With DFT (r2SCAN), we obtain for GaMgYLa (F-43m) a conventional cell volume (16 atoms) of 425.1 Å³ and a volume per atom of 26.57 Å³.
With hybrid DFT (HSE06), we obtain for CaSrSe2S2 (Pnc2) a unit cell volume of 291.5 Å³ and a number of formula units Z of 2.
Calculations on chalcopyrite BeSiAs2 with r2SCAN+rVV10 yield a unit cell volume of 300.6 Å³, a number of formula units Z of 4 and a volume per atom of 18.79 Å³.
Calculations on Lu2Te4O11 (C2/c) with DFT (r2SCAN) yield a unit-cell volume of 960.8 Å³ and a number of atoms in the cell of 68.
Calculations on C26H26Cl2N2S3 (P-1) with rVV10 yield a cell volume (Z = 2) of 1236 Å³ and a volume per atom of 10.48 Å³.
Calculations on Sr4Ge4SeS7 (P21) with r2SCAN+rVV10 yield a cell volume of 765.8 Å³, a number of atoms in the cell of 32 and a volume per atom of 23.93 Å³.
With DFT-PBEsol, we obtain for Ge5Si (P3m1) a unit cell volume (Z = 1) of 134.6 Å³.
Calculations on Zn5CdTe6 (P3m1) with DFT (r2SCAN) yield a conventional cell volume of 355.8 Å³, a number of atoms in the cell of 12 and a volume per atom of 29.65 Å³.
Calculations on Sn2Pd4LaSr (P-6m2) with DFT (r2SCAN) yield a conventional cell volume (8 atoms) of 184.7 Å³.
Calculations on HfAu2S3 (C2/m) with r2SCAN+rVV10 yield a cell volume (Z = 16) of 2220 Å³.
Calculations on strontium chromium rhenium oxide (Fm-3m) with CHGNet 0.3.0 (machine-learned potential) yield a unit-cell volume (Z = 4) of 497.0 Å³ and a volume per atom of 12.43 Å³.
With DFT-PBE, we obtain for LiAl2B6 (R-3m) a unit cell volume (hexagonal axes, Z = 3) of 226.5 Å³ and a volume per atom of 8.390 Å³.